DFT results

According to r²SCAN, X1-Nd₂SiO₅ (at 600 K) has a lattice thermal conductivity along the a axis within a single 100 nm grain of 1.7 W m⁻¹ K⁻¹, an intragrain lattice thermal conductivity along b for a grain size of 100 nm of 1.6 W m⁻¹ K⁻¹ and a κL along c in a single 100 nm grain of 1.9 W m⁻¹ K⁻¹.